First-principles data

| Formula | Space group | Case | Method | Remark | Conduction-band effective mass [m0] |
|---|---|---|---|---|---|
| KHBr2 | #15 | - | r2SCAN+D3(BJ)-ATM | - | 0.40 |
| MgCu2SiS3Se | #8 | - | PBEsol | - | 0.21 |
| K2YBiS4 | #10 | - | HISS+SOC | - | 0.54 |
| Li2Ti3O7 | #11 | - | r²SCAN | - | 2.60 |
| Na3U2PuN6 | #12 | - | r²SCAN | - | 19.00 |
| AuCl3 | #14 | (001)-plane biaxial strain: +1% | LDA | - | 2.47 |
| B2Sc3N4P | #119 | - | rMS-RPBEl | - | 0.54 |
| CdSbSe2Cl | #12 | - | r2SCAN+rVV10, without spin-orbit coupling, over all directions | - | 0.30 |
| C18H12As4 | #2 | - | optB88-vdW | doubtful: the cells may differ in a second way, such as a distortion that only some of them made, so their differences needn't come from the stated change | 0.74 |
| Sr3Fe2TeO9 | #165 | - | r2SCAN+U | - | 4.00 |
| CaAl2Te4 | P4/nbm | - | r²SCAN | - | 0.28 |
| KMn2VCl8 | #12 | - | r2SCAN+U+rVV10 | - | 18.00 |
| CuCdNp2O8 | Cmmm | - | r²SCAN | - | 2.80 |
| SrPb(OH)2Br2 | #8 | - | r²SCAN | - | 0.64 |
| Mg3Ga2O6 | R3m | - | r²SCAN | - | 0.31 |
| C3H3IO2 | #64 | - | r2SCAN+rVV10 | - | 1.90 |
| Rb2YAcSe4 | P2/m | - | r2SCAN+rVV10 | - | 0.60 |
| Sn3(P2O7)2 | #14 | - | r²SCAN | - | 3.10 |
| SrAcAl3O7 | #35 | - | r²SCAN | - | 0.42 |
| Na4InRh3O8 | R-3m | - | r²SCAN | - | 1.00 |
| C6H11NO2 | P-1 | +1.5% uniaxial strain along [010], other dimensions held | HSE06+D3(BJ) | doubtful: a label or description may not fit the structure that was computed | 2.03 |
| LiV3Co4Sb4 | #121 | - | r²SCAN | - | 1.00 |
| CaMg2Se3 | #164 | - | r²SCAN | - | 0.42 |
| C6H18Cl4MnN2 | #14 | - | r2SCAN+rVV10 | - | 19.00 |